DFT results

Calculations on Li2Al2S3Se in C2, #5 with PET-OMat-S+D3(BJ) (machine-learned potential) yield an elastic-constant Debye temperature T_D of 363.8 K. With HSE06, we obtain for AuScO2 in R-3m (on the lattice of AgScO2) an elastic-constant Debye temperature T_D of 351.6 K. Calculations on Hf2TiRh in P4/mmm, #123 with PBEsol yield an elastic-constant Debye temperature T_D of 280.7 K. Calculations on La3Au3Bi2AsH3 in R3, #146 with r²SCAN yield an elastic-constant Debye temperature T_D of 229.4 K. With PBEsol, we obtain for LaIrH6 in R-3m an elastic-constant Debye temperature T_D of 397.3 K. With PBEsol, we obtain for KHBr2 in I4/mcm, #140 an elastic-constant Debye temperature T_D of 169.2 K. Calculations on TaAu5 in C2/m, #12 with PBEsol yield an elastic-constant Debye temperature T_D of 185.2 K. With PET-OMat-S (machine-learned potential), we obtain for In2AlGaAs2Sb2 in Pm, #6 an elastic-constant Debye temperature T_D of 242.4 K. Calculations on PdLi4 in Immm, #71 with PBEsol yield an elastic-constant Debye temperature T_D of 279.1 K. With PBEsol, we obtain for Mg3Cd2ZnTe6 in P3m1, #156 an elastic-constant Debye temperature T_D of 173.2 K. Calculations on Ni2PdSn in Cmcm, #63 with PBEsol yield an elastic-constant Debye temperature T_D of 340.2 K. With PBEsol, we obtain for Zr2TiRuN4 in P21/m, #11 an elastic-constant Debye temperature T_D of 686.2 K.